| Formula | Space group | Theory | Result |
|---|---|---|---|
| TiWRuAl3 | Amm2 | r²SCAN | unit-cell volume (12 atoms) 177.1 Å³ |
| TiNiSi4 | Amm2 | r²SCAN | conventional cell volume 158.9 Å³; number of atoms in the cell 12 |
| Mo2MnRu4Sn | P4/mmm | r²SCAN | cell volume (8 atoms) 119.4 Å³ |
| CoIr2Si2 | P-3m1 | MACE-MPA-0 (machine-learned potential) | unit cell volume (Z = 1) 67.81 Å³ |
| ThIr | Cmcm | PET-OMat-S (machine-learned potential) | conventional cell volume 189.9 Å³; number of formula units Z 4 |
| SbSeCl | P63mc | rVV10 | unit cell volume (Z = 2) 172.1 Å³; volume per atom 28.68 Å³ |
| Y10RuCd3 | P63/mmc | r²SCAN | volume of the unit cell 794.1 Å³; number of formula units Z 2 |
| KCdF2Br | P4/mmm | r²SCAN | unit cell volume (5 atoms) 109.1 Å³ |
| aluminum nitride | F-43m | vdW-DF3-opt2 | unit cell volume 84.40 Å³; number of formula units Z 4 |
| InGaAl2O6 | R3 | LDA | cell volume (hexagonal axes) 303.2 Å³; number of atoms in the cell 30 |
| Na2Zr3Cl8 | R3m | PBEsol | unit-cell volume (hexagonal axes, 39 atoms) 900.5 Å³; volume per atom 23.09 Å³ |
| Ba2AsI | R-3m | r²SCAN | volume of the unit cell (hexagonal axes) 507.1 Å³; number of atoms in the cell 12; volume per atom 42.26 Å³ |
| RbMo3Te3 | P63/m | r²SCAN | conventional cell volume (Z = 2) 401.9 Å³; volume per atom 28.71 Å³ |
| SrAgH | Cmcm | r²SCAN | unit cell volume (12 atoms) 254.2 Å³ |
| Ta2NbGe6 | C222 | PBE | unit cell volume 295.1 Å³; number of formula units Z 2; volume per atom 16.40 Å³ |
| SnSi5Ge6 | Pm | r²SCAN | unit cell volume 268.8 Å³; number of atoms in the cell 12 |